[r2SCAN meta-GGA] AgB3O5 (Pna21) (remark: signs depend on the cell's orientation): piezoelectric stress coefficient (e15) = 0.01 C/m², piezoelectric stress coefficient (e24) = 0.14 C/m², piezoelectric stress coefficient (e31) = -0.24 C/m², piezoelectric stress coefficient (e32) = 0.52 C/m², piezoelectric stress coefficient (e33) = -0.25 C/m²
[r2SCAN+rVV10 and r2SCAN] Ba2S3 (I41md) (remark: signs depend on the cell's orientation): piezoelectric stress coefficient (e15) = -0.65 C/m², piezoelectric stress coefficient (e31) = -0.17 C/m², piezoelectric stress coefficient (e33) = 0.13 C/m²
[r2SCAN+rVV10 and r2SCAN] Ag2BaGeS2Se2 (C2) (remark: signs depend on the cell's orientation): piezoelectric stress coefficient (e14) = -0.04 C/m², piezoelectric stress coefficient (e16) = 0.18 C/m², piezoelectric stress coefficient (e21) = 0.24 C/m², piezoelectric stress coefficient (e22) = 0.13 C/m², piezoelectric stress coefficient (e23) = 0.13 C/m², piezoelectric stress coefficient (e25) = 0.00 C/m²
[r2SCAN and HSE06] barium niobium fluoride Ba2NbF8 (Cm) (remark: signs depend on the cell's orientation): piezoelectric stress coefficient (e11) = 0.08 C/m², piezoelectric stress coefficient (e12) = 0.16 C/m², piezoelectric stress coefficient (e13) = 0.34 C/m², piezoelectric stress coefficient (e15) = -0.03 C/m², piezoelectric stress coefficient (e24) = -0.05 C/m², piezoelectric stress coefficient (e26) = 0.16 C/m²
[r2SCAN+rVV10 and r2SCAN] AsGa3Se2Te (Cm) (remark: signs depend on the cell's orientation): piezoelectric stress coefficient (e31) = 0.04 C/m², piezoelectric stress coefficient (e32) = 0.20 C/m², piezoelectric stress coefficient (e33) = 0.15 C/m², piezoelectric stress coefficient (e35) = -0.05 C/m²
[r2SCAN+U and HSE06] As2CoCuO7 (P1) (remark: signs depend on the cell's orientation): piezoelectric stress coefficient (e21) = 0.14 C/m², piezoelectric stress coefficient (e22) = 0.31 C/m², piezoelectric stress coefficient (e23) = 0.30 C/m², piezoelectric stress coefficient (e24) = -0.21 C/m², piezoelectric stress coefficient (e25) = 0.27 C/m², piezoelectric stress coefficient (e26) = 0.02 C/m²
[r2SCAN meta-GGA] Ba3ZnTiWO9 (P63mc) (remark: signs depend on the cell's orientation): piezoelectric stress coefficient (e15) = -0.28 C/m², piezoelectric stress coefficient (e31) = -0.28 C/m², piezoelectric stress coefficient (e33) = 0.02 C/m²
[r2SCAN+rVV10 and r2SCAN] ordered WSe0.5S1.5 (Pm) (remark: signs depend on the cell's orientation): piezoelectric stress coefficient (e31) = -0.02 C/m², piezoelectric stress coefficient (e32) = -0.01 C/m², piezoelectric stress coefficient (e33) = -0.05 C/m², piezoelectric stress coefficient (e35) = 0.00 C/m²
[r2SCAN+U and HSE06] BaBi3Fe3TiO12 (R3) (remark: signs depend on the cell's orientation): piezoelectric stress coefficient (e11) = -0.17 C/m², piezoelectric stress coefficient (e14) = 0.03 C/m², piezoelectric stress coefficient (e15) = -3.35 C/m², piezoelectric stress coefficient (e22) = 0.87 C/m², piezoelectric stress coefficient (e31) = -2.40 C/m², piezoelectric stress coefficient (e33) = -3.47 C/m²